At the r²SCAN level, YCu2Au4 in I4/mmm, #139 shows a colour CIELAB (L*) of 82, a colour CIELAB (a*) of 1, a colour CIELAB (b*) of 6 and a colour CIELAB (C*) of 6.

According to r2SCAN with HSE06 band edges, BaSrZn2O2Se2 in P3m1, #156 has a p type limit above valence band of 0.41 eV and a n type limit below conduction band of -0.04 eV.

According to r²SCAN, K3Y3RhO8 in R-3m has a nearest neighbours (Rh–O) of 2.08 Å, a nearest neighbours (Y–O) of 2.25 Å and a nearest neighbours (K–O) of 2.75 Å.

At the r2SCAN with HSE06 band edges level, a B interstitial (B_i) in Pb6B10O21 in P-1, #2 (remark: further charges may be stable) shows a unpaired electrons (charge +3) of 0.00, a unpaired electrons (charge +1) of 0.00 and a unpaired electrons (charge 0) of 1.

At the r²SCAN level, Mn3Ga4 in Immm, #71 shows a theoretical band gap of 0.00 eV.

At the r²SCAN level, Hf2Cu2Sn in Cmmm shows a field gradient Vzz (Hf) of -11.7 ×10²¹ V/m², a field gradient's asymmetry (Hf) of 0.50, a quadrupole coupling size (Hf) of 950 MHz, a highest NQR line (Hf) of 198 MHz, a field gradient Vzz (Cu) of -4.53 ×10²¹ V/m² and a field gradient's asymmetry (Cu) of 0.72.

According to r²SCAN, Ti2RhAu6 in C2/m has a mean Bader basin volume (Ti) of 9.8 Å³, a mean Bader basin volume (Rh) of 16.5 Å³ and a mean Bader basin volume (Au) of 18.8 Å³.

According to PBEsol, the (110) surface of TiTaNiAu in P4mm (6.7 Å film) has a density of states within about 0.2 eV of the Fermi level of 0.902 states/eV per atom.

According to r²SCAN, NbCuGa in I4/mmm, #139 has an absorption of a small sphere in water (400 to 700 nm) of 12 μm²/μm³ and an absorption of a small sphere in water (700 to 1350 nm) of 5.3 μm²/μm³.

According to HSE06, substitutional P on the Se site (PSe) in arsenic triselenide in P-1, #2 (Wyck. 2i, x/a = 0.23, y/b = 0.38, z/c = 0.24) has a transition level above valence band (+1/0) of 0.49 eV, a transition level below conduction band (+1/0) of 1.41 eV, a transition level above valence band (0/-1) of 1.01 eV and a transition level below conduction band (0/-1) of 0.89 eV.

According to r²SCAN, Ca6Ga2NF in Fm-3m, #225 has a states at the Fermi level of 0.66 per eV per atom.

At the r²SCAN level, ScTi2MnO6 in R3, #146 shows a density of states within about 0.2 eV of the Fermi level of 0.397 states/eV per atom, a spin polarisation near the Fermi level of 93.04 % and a largest spin moment on one atom of 4.483 μB.

At the WC level, titanium orthosilicate in Cmmm, #65 shows a mean electron mass of 0.82 m_e.

According to r2SCAN+U, nickel orthotitanate in Fd-3m, #227 has a nearest neighbours (Ti–O) of 1.84 Å and a nearest neighbours (Ni–O) of 2.07 Å.

According to r2SCAN+rVV10 with HSE06 band edges, the LaInO3 (110) [Pnma]/MgAl2C2 (0001) [P-3m1] interface has a valence offset (film less substrate) of -2.64 eV and a conduction offset (film less substrate) of -0.82 eV.

At the r²SCAN level, Tl2BaCdF6 in P21/c, #14 shows a mean Bader basin volume (Tl) of 30.3 Å³, a mean Bader basin volume (Ba) of 25.1 Å³, a mean Bader basin volume (Cd) of 14.3 Å³ and a mean Bader basin volume (F) of 16.3 Å³.